First-principles data

When Na2BaSi4 (Ima2, orthorhombic) is calculated with PBE, the unit cell volume (56 atoms) is 1475 Å³.